Calculated properties

Na2PtO2 (Immm) by DFT (r2SCAN) -> vibrational free energy at 50 K 54 meV per atom, vibrational free energy at 100 K 52 meV per atom, vibrational free energy at 200 K 40 meV per atom, vibrational free energy at 298 K 19 meV per atom, vibrational free energy at 600 K -82 meV per atom, vibrational free energy at 1000 K -273 meV per atom
B3 BeS, Be_i migration, ion charge: 2, path: the easiest by r²SCAN on a learned potential's paths -> migration energy 0.82 eV
Cu3Nb2O8 (P-1), (12-2) surface, ending in CuO3 over CuNb2O2, from the bulk band edges by DFT (r2SCAN) -> valence band maximum below the vacuum level 6.35 eV
2H-WS2 (P6_3/mmc), Cr dopant on a W site (CrW) by hybrid DFT (HSE06) -> lattice relaxation energy for electron capture by the 0 charge state 0.14 eV, mean energy of the phonons coupled to electron capture by a center of charge 0 23 meV, lower bound on the Huang–Rhys factor S for electron capture in charge state 0 6.1